CdHgZn2Te4 (Aem2), Cm order with 62% unlike pairs
functional: Stillinger-Weber (force field)
shear modulus (Hill average): 18.75 GPa
Young's modulus (Hill average): 49.76 GPa
highest zone-centre vibration of the computed cell: 267.3 cm⁻¹
energy relative to the Pm order with 46% unlike pairs: -1.111 meV/atom
Poisson's ratio (Hill average): 0.327
longitudinal speed of sound in a polycrystal: 3.376 km/s

B1 C1 Na1 (P-6m2)
functional: AM05
shear modulus (Hill average): 110.3 GPa
Young's modulus (Hill average): 261.6 GPa
elastic constant C11: 494.0 GPa
elastic constant C12: 74.18 GPa
elastic constant C13: 2.69 GPa
elastic constant C33: 219.3 GPa